Computed values

Crystal, Space group, Case, Theory, Result
Sr2Au4Zn3Al, P-4m2, -, r²SCAN, Au–Zn nearest-neighbor distance 2.57 angstrom; Au–Al nearest-neighbor distance 2.61 angstrom; Sr–Au nearest-neighbor distance 3.37 angstrom
Rh3Se8(10-11), "R-3, rhombohedral", slab: large, r²SCAN, r²SCAN ΔE_ads(H) -0.49 eV; r²SCAN adsorption energy of OOH 3.48 eV; r2SCAN adsorption energy of H relative to that of OOH -3.97 eV